Ti₂NbRe [Fm3̄m, no. 225] / DFT (r2SCAN) / C* (CIE L*C*h) 3 / CIE 1976 lightness (L*) 75 / color coordinate a* 1 / CIELAB b* -3 / minimum plasma energy over polarizations 5.26 eV / principal plasma energy ratio ħω_p,mid/ħω_p,max 0.96